We ran DFT-PBE on Ga7P6As (R3m) and found that its conventional cell volume (hexagonal axes, Z = 3) is 891.8 Å³.
We ran WC on Ga2AlSbAs2 (P3m1, #156) and found that its conventional cell volume is 152.1 Å³ and its number of atoms in the cell is 6.
When In2B2P3As (R3m, #160) is calculated with DFT (LDA), the conventional cell volume (hexagonal axes) is 427.7 Å³ and the number of atoms in the cell is 24.
We ran r²SCAN+rVV10 on Cs6Ag3Ta2SbTe12 (C2/c, #15) and found that its conventional cell volume is 3849 Å³ and its number of formula units Z is 4.
We ran GFN1-xTB (tight binding) on GeSi5 (P2/m, #10) and found that its conventional cell volume (Z = 2) is 268.0 Å³.
When NaCrP2Se6 (C2) is calculated with r²SCAN+rVV10, the conventional cell volume (Z = 2) is 478.8 Å³.
We ran DFT (r2SCAN) on La6Ac2O10NF (Pm) and found that its conventional cell volume (Z = 1) is 342.2 Å³.
When the yttrium scandium sulfide YSc3S8 (P1, #1) is calculated with DFT-PBEsol, the conventional cell volume is 237.1 Å³ and the number of atoms in the cell is 12.
When rock-salt ZrC is calculated with PBE+rVV10L, the conventional cell volume is 103.9 Å³ and the number of atoms in the cell is 8.
We ran DFT (r2SCAN) on AgMgGaTe3 (C2221) and found that its conventional cell volume (Z = 4) is 760.1 Å³.
When the sodium tantalum gallium phosphide Na10TaGaP6 (P2_1/c, #14) is calculated with DFT (r2SCAN), the conventional cell volume (72 atoms) is 1560 Å³.
When Ba2CoF6 (Fm-3m) is calculated with DFT (r2SCAN), the conventional cell volume (36 atoms) is 536.8 Å³ and the volume per atom is 14.91 Å³.